compound & symmetry & theory & remark & mixing energy relative to Mg$_{3}$HfTi$_{2}$N$_{6}$ and Mg$_{3}$HfZr$_{2}$N$_{6}$ in the C2/m structure [meV atom⁻¹] \\
\hline
monoclinic Mg$_{3}$HfZrTiN$_{6}$ & C2 & HSE06 hybrid DFT & doubtful: it includes the strain energy of another functional's geometry & 11.54 \\